Simulation summary

With r2SCAN+rVV10, we obtain for tetragonal niobium tetratelluride (100)/monoclinic hafnium oxide (11-1) (remark: this method failed a lab check: work of separation) a work per unit area to separate the interface into two free surfaces of 0.444 J m⁻². With Boltzmann equation in r2SCAN, we obtain for BiZrO4 in P-1 a coherence fraction κ_C/(κ_P + κ_C) at room temperature from r2SCAN BTE calculations of 23.45 %, a highest-to-lowest directional ratio of lattice thermal conductivity κ_l at room temperature obtained by solving the BTE with r2SCAN force constants of 1.18, a minimum over directions of the r2SCAN lattice thermal conductivity (LTC) at room temperature of 2.13 W/m-K, a mean ratio of phonon line width to phonon frequency at room temperature (DFT-BTE, r2SCAN) of 3.16 % and an orientation-averaged phonon thermal conductivity at room temperature from r²SCAN Boltzmann transport calculations of 2.35 W/m-K. Calculations on CaEu2Ag3Pb3 in P-6m2 with DFT (r2SCAN) yield a plasma frequency of 1.96 eV, an rms Fermi velocity ⟨v_F²⟩^(1/2) of 2.89 ×10⁵ m/s, a resistivity–mean free path product (ρλ) of 41.6 ×10⁻¹⁶ Ω m², a ħω_p,min of 1.49 eV, a max. plasma freq. of 2.15 eV and a ρ × λ (best axis) of 35.8 ×10⁻¹⁶ Ω m². Calculations on Li4MoBr6F in F-43m with r2SCAN+U+rVV10 yield an energy separation to the next valence band of the same spin of 0.12 eV.